Simulation summary

According to r²SCAN, monoclinic Ba$_7$NiIn$_2$ in C2 (no spin) has an E$_{form}$ of -0.1 eV atom⁻¹. According to GGA-PBEsol, cubic NaLi$_3$Cl$_4$ in Pm-3m has an E$_{form}$ of -1.8 eV atom⁻¹. At the r²SCAN+rVV10 level, triclinic C$_3$PO$_2$ in P1 shows an E$_{form}$ of -0.9 eV atom⁻¹. According to r²SCAN, orthorhombic CaAgP in Pnma has an E$_{form}$ of -0.9 eV atom⁻¹. At the r²SCAN level, tetragonal VCrH$_4$ in P4/mmm shows an E$_{form}$ of -0.2 eV atom⁻¹. According to r²SCAN, cubic Ba$_2$AlSbO$_6$ in Fm-3m has an E$_{form}$ of -2.7 eV atom⁻¹. At the r²SCAN+U level, rhombohedral LiVTc$_2$O$_6$ in R3 shows an E$_{form}$ of -2.0 eV atom⁻¹. When VO2 (II) is measured, the formation enthalpy is -721 kJ/mol (298 K). According to PBE+U, VO2 in Pca21 has an E$_{form}$ of -2.4 eV atom⁻¹.